Computed values

crystal  space group  functional  result
monoclinic B2ClBr5  Pm  r2SCAN+D3(BJ)  cell volume (8 atoms) 239.9 Å³
chalcopyrite CdSnSb2  -  HSE06+D3  volume of the unit cell (16 atoms) 529.6 Å³
Sn2Ge3S2Se3  Cm  GGA-PBEsol  unit cell volume 449.6 Å³; number of formula units Z 2
cubic Zn4N  Pm-3m  r²SCAN  conventional cell volume (5 atoms) 69.39 Å³